Computed values

At the MACE-MPA-0 (machine-learned potential) level, InGaB3N5 [Cm] shows a unit-cell volume of 169.3 Å³ and a number of formula units Z of 2.
At the r2SCAN meta-GGA level, LaInCu2Te4 [P2/m] shows a volume of the unit cell of 238.1 Å³, a number of formula units Z of 1 and a volume per atom of 29.77 Å³.
According to SevenNet-0 (machine-learned potential), LiTaRuSi [F-43m] has a volume of the unit cell of 224.3 Å³ and a number of atoms in the cell of 16.
According to BLYP, Sr4V2O4(Se2O5)(SeO3)4 [Fdd2] (remark: it relaxed far from the starting structure) has a unit-cell volume of 4467 Å³ and a number of atoms in the cell of 264.